{"formula": "bcc tungsten (111)/PbTi3O7 (001) stack", "xc": "r²SCAN+rVV10", "remark": "this method failed a lab check: work of separation", "W_sep [J/m²]": 2.39}
{"formula": "CsYPuBr6", "sg": "No. 163", "xc": "r²SCAN+rVV10", "net magnetic moment μ [Bohr magnetons per atom]": 0.67}